Computed values

Q: What does r2SCAN meta-GGA give for Na₂Tl₅Ag₃Mg₂Hg₂S₁₄ (C2/m)?
A: The volume of the conventional unit cell (Z = 2) is 1173 Å³ and the volume per atom is 20.94 Å³.

Q: What does DFT-LDA give for NbTiMo₂ (Fm3̄m)?
A: The volume of the conventional unit cell is 247.1 Å³ and the number of atoms in the cell is 16.

Task: estimate the DFT (PBEsol) result for AlGaN₂ (P4/mmm).
Answer: volume of the conventional unit cell (4 atoms) 35.50 Å³ and volume per atom 8.874 Å³

Q: What does DFT (PBE) give for Ni₃Zn (Pm3̄m)?
A: The volume of the conventional unit cell is 45.79 Å³, the number of atoms in the cell is 4 and the volume per atom is 11.45 Å³.

Q: What does r2SCAN meta-GGA give for Ba₂Pt₄InSb₃ (P4̄m2)?
A: The volume of the conventional unit cell is 242.0 Å³ and the number of formula units Z is 1.

Q: What does r2SCAN meta-GGA give for NaGa₂ (P4/nmm)?
A: The volume of the conventional unit cell is 129.2 Å³ and the number of atoms in the cell is 6.

Q: What does r2SCAN meta-GGA give for CuMoO3F2 (P21/m)?
A: The volume of the conventional unit cell is 177.1 Å³, the number of atoms in the cell is 14 and the volume per atom is 12.65 Å³.

Task: estimate the r2SCAN meta-GGA result for Au₂In₂SnSb (R3m).
Answer: volume of the conventional unit cell (hexagonal axes) 446.5 Å³ and number of atoms in the cell 18

Task: estimate the HSEsol result for AgInSeS (I2₁2₁2₁).
Answer: volume of the conventional unit cell 406.4 Å³ and number of formula units Z 4

Task: estimate the r2SCAN meta-GGA result for Co₃B₂ (Pmn2₁).
Answer: volume of the conventional unit cell 663.2 Å³, number of formula units Z 16 and volume per atom 8.290 Å³

Q: What does r2SCAN meta-GGA give for Mg₃HfCu₈ (P3m1)?
A: The volume of the conventional unit cell (12 atoms) is 168.1 Å³.

Task: estimate the MS2 result for beta-Ge₃N₄ (P6₃/m).
Answer: volume of the conventional unit cell (Z = 2) 177.6 Å³ and volume per atom 12.69 Å³

Task: estimate the r2SCAN meta-GGA result for chalcopyrite CuInSe₂ (I4̄2d).
Answer: volume of the conventional unit cell 393.2 Å³ and number of atoms in the cell 16

Task: estimate the r2SCAN meta-GGA result for Cu2Al5 (R-3m).
Answer: volume of the conventional unit cell (hexagonal axes) 303.3 Å³ and number of atoms in the cell 21

Q: What does SevenNet-0 (machine-learned potential) give for Co₄Mn₃NiB₄ (Amm2)?
A: The volume of the conventional unit cell (24 atoms) is 212.9 Å³.

Task: estimate the r2SCAN meta-GGA result for GeO₂ (P3̄1m).
Answer: volume of the conventional unit cell (Z = 3) 82.17 Å³

Q: What does MACE-MPA-0 (machine-learned potential) give for WRu3 (Pmm2)?
A: The volume of the conventional unit cell is 58.14 Å³ and the number of formula units Z is 1.

Q: What does HSE06 hybrid DFT give for BaSrLaAlO₅ (Pbcm)?
A: The volume of the conventional unit cell (36 atoms) is 538.6 Å³.

Task: estimate the vdW-DF-C09 result for La₂Ag₃Cu₃Al₄ (Amm2).
Answer: volume of the conventional unit cell 439.7 Å³, number of atoms in the cell 24 and volume per atom 18.32 Å³

Task: estimate the r2SCAN meta-GGA result for Cu₁₁O₆ (P3̄m1).
Answer: volume of the conventional unit cell (17 atoms) 219.3 Å³ and volume per atom 12.90 Å³

Q: What does DFT (PBE) give for CdZnSeTe (R3m)?
A: The volume of the conventional unit cell (hexagonal axes) is 353.0 Å³, the number of atoms in the cell is 12 and the volume per atom is 29.41 Å³.

Task: estimate the r2SCAN+rVV10 result for Zn₂GaSbN₄ (Pm).
Answer: volume of the conventional unit cell 93.60 Å³ and number of atoms in the cell 8

Task: estimate the r2SCAN+rVV10 result for Zn(NO₃)₂ (R3̄).
Answer: volume of the conventional unit cell (hexagonal axes) 1185 Å³ and number of formula units Z 12

Q: What does r2SCAN+SOC give for LiZnGe (P63/mmc)?
A: The volume of the conventional unit cell is 96.28 Å³ and the number of formula units Z is 2.

Task: estimate the DFT-LDA result for Tl₂TeI₆ (Fm3̄m).
Answer: volume of the conventional unit cell 1359 Å³, number of atoms in the cell 36 and volume per atom 37.74 Å³

Q: What does r2SCAN+U give for Ba₂MnO₃ (C2/c)?
A: The volume of the conventional unit cell (48 atoms) is 856.3 Å³.

Task: estimate the SevenNet-0 (machine-learned potential) result for hexagonal LiIO₃.
Answer: volume of the conventional unit cell (Z = 2) 139.4 Å³

Task: estimate the DFT (PBE) result for Heusler Rh2CuSn (Fm-3m).
Answer: volume of the conventional unit cell (Z = 4) 240.0 Å³ and volume per atom 15.00 Å³

Q: What does r2SCAN meta-GGA give for BaGa2TeO6 (C2/c)?
A: The volume of the conventional unit cell is 625.2 Å³ and the number of atoms in the cell is 40.

Q: What does r2SCAN+rVV10 give for Ta₂V₂CrRh (Pm)?
A: The volume of the conventional unit cell (6 atoms) is 86.99 Å³.

Task: estimate the PET-OMat-S (machine-learned potential) result for Nb2HfO6 (P42/mnm).
Answer: volume of the conventional unit cell 224.7 Å³, number of atoms in the cell 18 and volume per atom 12.48 Å³

Q: What does r2SCAN meta-GGA give for Ca2MgAg4Al3 (P-4m2)?
A: The volume of the conventional unit cell (10 atoms) is 213.5 Å³ and the volume per atom is 21.35 Å³.